Simulation summary

compound	symmetry	theory	result
PtPdGeSi	Pmn21	MACE-MPA-0 (machine-learned potential)	conventional cell volume (Z = 2) 126.3 Å³; volume per atom 15.79 Å³
SrHfPd2Al	I-4m2	rVV10	conventional cell volume (Z = 2) 223.9 Å³
Sr3Tl6AsP5	Cm	PET-OMAD-S (machine-learned potential)	conventional cell volume 826.1 Å³; number of formula units Z 2; volume per atom 27.54 Å³
tetragonal Cu4GeO4	#123	r2SCAN	conventional cell volume 118.3 Å³; number of formula units Z 1